[r²SCAN] YAuZn (P-62m, no. 189) (remark: metallic, and in good metals electrons carry most of the heat): K/μ = 3.20, compressional wave velocity = 3.77 km s⁻¹, shear-wave speed c_s = 1.77 km s⁻¹, average elastic wave velocity v_m = 1.99 km s⁻¹, T_D = 217 K, minimum phonon thermal conductivity = 0.54 W/m·K
[r²SCAN] Ag2AuSn2 (P-1, no. 2) (remark: metallic, and in good metals electrons carry most of the heat): K/μ = 4.18, compressional wave velocity = 3.01 km s⁻¹, shear-wave speed c_s = 1.28 km s⁻¹, average elastic wave velocity v_m = 1.45 km s⁻¹, T_D = 154 K, minimum phonon thermal conductivity = 0.39 W/m·K
[r²SCAN] CaLa2Y (R-3m) (remark: metallic, and in good metals electrons carry most of the heat): K/μ = 1.64, compressional wave velocity = 3.12 km s⁻¹, shear-wave speed c_s = 1.81 km s⁻¹, average elastic wave velocity v_m = 2.01 km s⁻¹, T_D = 178 K, minimum phonon thermal conductivity = 0.33 W/m·K
[r2SCAN+rVV10] Ag2In2Se3S (C2, no. 5): K/μ = 2.82, compressional wave velocity = 3.10 km s⁻¹, shear-wave speed c_s = 1.52 km s⁻¹, average elastic wave velocity v_m = 1.71 km s⁻¹, T_D = 171 K, minimum phonon thermal conductivity = 0.39 W/m·K
[r²SCAN] SrZnSn (P6_3/mmc, no. 194) (remark: metallic, and in good metals electrons carry most of the heat): K/μ = 1.40, compressional wave velocity = 4.00 km s⁻¹, shear-wave speed c_s = 2.42 km s⁻¹, average elastic wave velocity v_m = 2.67 km s⁻¹, T_D = 261 K, minimum phonon thermal conductivity = 0.53 W/m·K
[r²SCAN] Rh2AuZn3 (P4/mmm) (remark: metallic, and in good metals electrons carry most of the heat): K/μ = 2.76, compressional wave velocity = 4.63 km s⁻¹, shear-wave speed c_s = 2.29 km s⁻¹, average elastic wave velocity v_m = 2.57 km s⁻¹, T_D = 317 K, minimum phonon thermal conductivity = 0.88 W/m·K
[r²SCAN] K3(CO3)F (R-3c, no. 167): K/μ = 2.20, compressional wave velocity = 4.67 km s⁻¹, shear-wave speed c_s = 2.49 km s⁻¹, average elastic wave velocity v_m = 2.78 km s⁻¹, T_D = 328 K, minimum phonon thermal conductivity = 0.85 W/m·K
[r²SCAN] Zr3Ir2PdZn3 (P-62m) (remark: metallic, and in good metals electrons carry most of the heat): K/μ = 3.39, compressional wave velocity = 4.59 km s⁻¹, shear-wave speed c_s = 2.11 km s⁻¹, average elastic wave velocity v_m = 2.38 km s⁻¹, T_D = 275 K, minimum phonon thermal conductivity = 0.74 W/m·K
[r²SCAN] Y5Mg4Ru4 (I4/m, no. 87) (remark: metallic, and in good metals electrons carry most of the heat): K/μ = 2.55, compressional wave velocity = 4.64 km s⁻¹, shear-wave speed c_s = 2.35 km s⁻¹, average elastic wave velocity v_m = 2.64 km s⁻¹, T_D = 283 K, minimum phonon thermal conductivity = 0.68 W/m·K
[r²SCAN] Ca2RhPt3Al4 (P-4m2, no. 115) (remark: metallic, and in good metals electrons carry most of the heat): K/μ = 3.12, compressional wave velocity = 4.59 km s⁻¹, shear-wave speed c_s = 2.18 km s⁻¹, average elastic wave velocity v_m = 2.45 km s⁻¹, T_D = 276 K, minimum phonon thermal conductivity = 0.71 W/m·K
[r²SCAN] RhTi4S8 (C2/m) (remark: metallic, and in good metals electrons carry most of the heat): K/μ = 1.56, compressional wave velocity = 6.01 km s⁻¹, shear-wave speed c_s = 3.53 km s⁻¹, average elastic wave velocity v_m = 3.92 km s⁻¹, T_D = 447 K, minimum phonon thermal conductivity = 1.1 W/m·K
[r²SCAN] Hf4GeN2 (Cmcm, no. 63) (remark: metallic, and in good metals electrons carry most of the heat): K/μ = 1.98, compressional wave velocity = 5.05 km s⁻¹, shear-wave speed c_s = 2.77 km s⁻¹, average elastic wave velocity v_m = 3.09 km s⁻¹, T_D = 374 K, minimum phonon thermal conductivity = 0.97 W/m·K